{"formula": "TiIrZn", "sg": "P-3m1", "xc": "r²SCAN", "ΔE_hull [meV per atom]": 0.0, "cohesive energy per atom [eV atom⁻¹]": 5.13, "total DOS at the Fermi energy [per eV per atom]": 0.23, "unrenormalized Sommerfeld coefficient γ_0 [mJ/(mol K²)]": 1.65, "ρ_calc [g/cm3]": 11.63, "heat of formation with spin-orbit effects included [eV atom⁻¹]": -0.699}
{"formula": "MgRhCuAg", "sg": "F-43m", "xc": "r²SCAN", "ΔE_hull [meV per atom]": 92, "cohesive energy per atom [eV atom⁻¹]": 3.62, "total DOS at the Fermi energy [per eV per atom]": 0.23, "unrenormalized Sommerfeld coefficient γ_0 [mJ/(mol K²)]": 2.12, "ρ_calc [g/cm3]": 8.54}
{"formula": "Y2Ag3Cd3", "sg": "R3m", "xc": "r²SCAN", "ΔE_hull [meV per atom]": 2, "cohesive energy per atom [eV atom⁻¹]": 2.81, "total DOS at the Fermi energy [per eV per atom]": 0.51, "unrenormalized Sommerfeld coefficient γ_0 [mJ/(mol K²)]": 9.52, "ρ_calc [g/cm3]": 8.18}
{"formula": "ZrW4Mo5", "sg": "P4/mmm", "xc": "r²SCAN", "ΔE_hull [meV per atom]": 31, "cohesive energy per atom [eV atom⁻¹]": 6.59, "total DOS at the Fermi energy [per eV per atom]": 0.45, "unrenormalized Sommerfeld coefficient γ_0 [mJ/(mol K²)]": 10.5, "ρ_calc [g/cm3]": 13.32, "heat of formation with spin-orbit effects included [eV atom⁻¹]": -0.005}
{"formula": "SrZnIn4", "sg": "Cmcm", "xc": "r²SCAN", "ΔE_hull [meV per atom]": 43, "cohesive energy per atom [eV atom⁻¹]": 2.45, "total DOS at the Fermi energy [per eV per atom]": 0.33, "unrenormalized Sommerfeld coefficient γ_0 [mJ/(mol K²)]": 4.62, "ρ_calc [g/cm3]": 6.59}
{"formula": "ZrAgAu", "sg": "P-6m2", "xc": "r²SCAN", "ΔE_hull [meV per atom]": 65, "cohesive energy per atom [eV atom⁻¹]": 4.33, "total DOS at the Fermi energy [per eV per atom]": 0.64, "unrenormalized Sommerfeld coefficient γ_0 [mJ/(mol K²)]": 4.53, "ρ_calc [g/cm3]": 11.84, "heat of formation with spin-orbit effects included [eV atom⁻¹]": -0.356}
{"formula": "LaIn2Sn2", "sg": "Cmcm", "xc": "r²SCAN", "ΔE_hull [meV per atom]": 82, "cohesive energy per atom [eV atom⁻¹]": 3.45, "total DOS at the Fermi energy [per eV per atom]": 0.60, "unrenormalized Sommerfeld coefficient γ_0 [mJ/(mol K²)]": 7.10, "ρ_calc [g/cm3]": 7.35, "heat of formation with spin-orbit effects included [eV atom⁻¹]": -0.402}
{"formula": "CaCu3Co4O12", "sg": "Im-3", "xc": "r²SCAN", "ΔE_hull [meV per atom]": 12, "cohesive energy per atom [eV atom⁻¹]": 4.60, "total DOS at the Fermi energy [per eV per atom]": 0.48, "unrenormalized Sommerfeld coefficient γ_0 [mJ/(mol K²)]": 22.6, "ρ_calc [g/cm3]": 6.21}